Simulation summary

compound & space group & functional & cell volume V (20 atoms) [Å³] \\
\hline
Hf$_{3}$NiO & Cmcm & PBEsol & 302.4 \\